Calculated properties

- Ga3Pt2Ba4 (C2/m, monoclinic): r²SCAN states at the Fermi level per eV per atom of its element (Ba 5d) 0.62, states at the Fermi level per eV per atom of its element (Pt 5d) 0.22, states at the Fermi level per eV per atom of its element (Ga 4s) 0.031, states at the Fermi level per eV per atom of its element (Ga 4p) 0.46
- SnZr4Ge (P4/mcc, tetragonal): r²SCAN states at the Fermi level per eV per atom of its element (Zr 4d) 0.59, states at the Fermi level per eV per atom of its element (Sn 5s) 0.012, states at the Fermi level per eV per atom of its element (Sn 5p) 0.11, states at the Fermi level per eV per atom of its element (Ge 4s) 0.007, states at the Fermi level per eV per atom of its element (Ge 4p) 0.099
- AlCu4Sc (F-43m, cubic): r²SCAN states at the Fermi level per eV per atom of its element (Sc 3d) 0.22, states at the Fermi level per eV per atom of its element (Cu 3d) 0.033, states at the Fermi level per eV per atom of its element (Al 3p) 0.22
- Al11Ni4 (P-1, triclinic): r²SCAN states at the Fermi level per eV per atom of its element (Ni 3d) 0.33, states at the Fermi level per eV per atom of its element (Al 3p) 0.19
- Cr2Te2BrCl (Pmm2, orthorhombic): r2SCAN+rVV10 states at the Fermi level per eV per atom of its element (Cr 3d) 0.36, states at the Fermi level per eV per atom of its element (Te 5s) 0.039, states at the Fermi level per eV per atom of its element (Te 5p) 0.11, states at the Fermi level per eV per atom of its element (Br 4p) 0.042, states at the Fermi level per eV per atom of its element (Cl 3p) 0.036
- AgPd6Ca5 (Immm, orthorhombic): r²SCAN states at the Fermi level per eV per atom of its element (Ca 3d) 0.27, states at the Fermi level per eV per atom of its element (Pd 4d) 0.18, states at the Fermi level per eV per atom of its element (Ag 4d) 0.050
- Ag10Mg3Y4 (Cmce, orthorhombic): r²SCAN states at the Fermi level per eV per atom of its element (Y 4d) 1.19, states at the Fermi level per eV per atom of its element (Ag 4d) 0.039
- Ag5CuMg2 (Pbam, orthorhombic): r²SCAN states at the Fermi level per eV per atom of its element (Cu 3d) 0.083, states at the Fermi level per eV per atom of its element (Ag 4d) 0.040
- MoNbTa (I4mm, tetragonal): r²SCAN states at the Fermi level per eV per atom of its element (Ta 5d) 0.70, states at the Fermi level per eV per atom of its element (Nb 4d) 0.72, states at the Fermi level per eV per atom of its element (Mo 4d) 0.82
- In6Ni5La7Ge3 (P-6, hexagonal): r²SCAN states at the Fermi level per eV per atom of its element (Ge 4p) 0.25
- SnPd2LaSb (P4/nmm, tetragonal): r²SCAN states at the Fermi level per eV per atom of its element (La 5d) 0.46, states at the Fermi level per eV per atom of its element (La 4f) 0.10, states at the Fermi level per eV per atom of its element (Pd 4d) 0.21, states at the Fermi level per eV per atom of its element (Sn 5s) 0.068, states at the Fermi level per eV per atom of its element (Sn 5p) 0.28, states at the Fermi level per eV per atom of its element (Sb 5s) 0.026
- RuSrO3 (C2/c, monoclinic): r²SCAN states at the Fermi level per eV per atom of its element (Sr 4d) 0.052, states at the Fermi level per eV per atom of its element (Ru 4d) 1.07, states at the Fermi level per eV per atom of its element (O 2p) 0.16
- Ca2Ni4SnSi (P-3m1): r²SCAN states at the Fermi level per eV per atom of its element (Ca 3d) 0.23, states at the Fermi level per eV per atom of its element (Ni 3d) 0.54, states at the Fermi level per eV per atom of its element (Sn 5s) 0.025, states at the Fermi level per eV per atom of its element (Sn 5p) 0.45, states at the Fermi level per eV per atom of its element (Si 3p) 0.41
- Re2Th2Si2C (C2/m, monoclinic): r²SCAN states at the Fermi level per eV per atom of its element (Th 6d) 0.33, states at the Fermi level per eV per atom of its element (Th 5f) 0.12, states at the Fermi level per eV per atom of its element (Re 5d) 0.32, states at the Fermi level per eV per atom of its element (Si 3p) 0.084, states at the Fermi level per eV per atom of its element (C 2p) 0.052
- CrHfB2 (Amm2, orthorhombic): r²SCAN states at the Fermi level per eV per atom of its element (Hf 5d) 0.062, states at the Fermi level per eV per atom of its element (Cr 3d) 0.20, states at the Fermi level per eV per atom of its element (B 2p) 0.012
- SnIrRhLaP (P4/nmm, tetragonal): r²SCAN states at the Fermi level per eV per atom of its element (La 5d) 0.52, states at the Fermi level per eV per atom of its element (La 4f) 0.059, states at the Fermi level per eV per atom of its element (Rh 4d) 0.23, states at the Fermi level per eV per atom of its element (Ir 5d) 0.33, states at the Fermi level per eV per atom of its element (Sn 5s) 0.029, states at the Fermi level per eV per atom of its element (Sn 5p) 0.26
- Zr4TaIn3 (I4/mmm): r²SCAN states at the Fermi level per eV per atom of its element (Zr 4d) 0.49, states at the Fermi level per eV per atom of its element (Ta 5d) 0.33, states at the Fermi level per eV per atom of its element (In 5s) 0.003, states at the Fermi level per eV per atom of its element (In 5p) 0.078
- AlPdLa (P-62m, hexagonal): r²SCAN states at the Fermi level per eV per atom of its element (La 5d) 0.78, states at the Fermi level per eV per atom of its element (La 4f) 0.13, states at the Fermi level per eV per atom of its element (Pd 4d) 0.21, states at the Fermi level per eV per atom of its element (Al 3p) 0.74
- Zr2Sc6O (C2/m, monoclinic): r²SCAN states at the Fermi level per eV per atom of its element (Sc 3d) 1.02, states at the Fermi level per eV per atom of its element (Zr 4d) 0.97, states at the Fermi level per eV per atom of its element (O 2p) 0.029
- SnRhZr (P-62m, hexagonal): r²SCAN states at the Fermi level per eV per atom of its element (Zr 4d) 0.29, states at the Fermi level per eV per atom of its element (Rh 4d) 0.17, states at the Fermi level per eV per atom of its element (Sn 5s) 0.010, states at the Fermi level per eV per atom of its element (Sn 5p) 0.098
- Cr2Mn4Ga3N3 (C2/c): r²SCAN states at the Fermi level per eV per atom of its element (Cr 3d) 0.36, states at the Fermi level per eV per atom of its element (Mn 3d) 0.34, states at the Fermi level per eV per atom of its element (Ga 4s) 0.076, states at the Fermi level per eV per atom of its element (Ga 4p) 0.18, states at the Fermi level per eV per atom of its element (N 2p) 0.13
- Ba2MgZnBi4 (I-4m2): r2SCAN+rVV10 states at the Fermi level per eV per atom of its element (Ba 5d) 0.20, states at the Fermi level per eV per atom of its element (Zn 3d) 0.001, states at the Fermi level per eV per atom of its element (Bi 6s) 0.003, states at the Fermi level per eV per atom of its element (Bi 6p) 0.14
- TiScP2 (R-3m, rhombohedral): r²SCAN states at the Fermi level per eV per atom of its element (Sc 3d) 0.38, states at the Fermi level per eV per atom of its element (Ti 3d) 1.42, states at the Fermi level per eV per atom of its element (P 3p) 0.12
- Sr2Au4SnSb3 (P-4m2): r2SCAN+rVV10 states at the Fermi level per eV per atom of its element (Sr 4d) 0.23, states at the Fermi level per eV per atom of its element (Au 5d) 0.12, states at the Fermi level per eV per atom of its element (Sn 5s) 0.065, states at the Fermi level per eV per atom of its element (Sn 5p) 0.50, states at the Fermi level per eV per atom of its element (Sb 5s) 0.026, states at the Fermi level per eV per atom of its element (Sb 5p) 0.46